DFT results

1. W₄Mo₃Sb₄S₁₄ (space group No. 147): DFT-r2SCAN net spin moment 0.00 μ_B/atom
2. Y₃Cu₄Au₂ (space group No. 12): DFT-r2SCAN ρλ along the worst axis 18.5 ×10⁻¹⁶ Ω m²
3. TiIrRhAl (space group No. 119): PET-OMat-S (machine-learned potential) C44 102.7 GPa, Poisson's ratio (Voigt–Reuss–Hill average) 0.302, polycrystalline longitudinal sound velocity 5.615 km/s, vt (polycrystal) 2.990 km/s, θD from elastic constants 408.9 K
4. Sc5Tl6 (space group Immm): DFT-r2SCAN DOS at the Fermi level 0.51 per eV per atom
5. I-42d SiO2(110) on P41212 TeO2(110), fit 3: r2SCAN+rVV10 minimum atom–atom distance between film and substrate 1.63 Å
6. BeZn₃Te₄ (space group No. 215), -1.5% equibiaxial strain in (001): DFT-PBEsol ε∞ (isotropic average) 8.594, n_avg (long-wavelength limit, mean over directions) 2.932, refractive index difference ne − no 0.033
7. NaCuTiS₃ (space group No. 62): DFT-r2SCAN calculated electronic band gap 0.29 eV
8. Ca₃MoO₆ (space group No. 148), p-type carriers: HSE06 + SOC (remark: The holes are so heavy that they may hop rather than move in bands, which the calculation assumes) thermopower at 900 K for a doping level of 1e+18 cm⁻³ 857 uV/K, thermopower at 900 K for a doping level of 1e+19 cm⁻³ 659 uV/K, thermopower at 900 K for a doping level of 1e+20 cm⁻³ 460 uV/K, thermopower at 900 K for a doping level of 1e+21 cm⁻³ 262 uV/K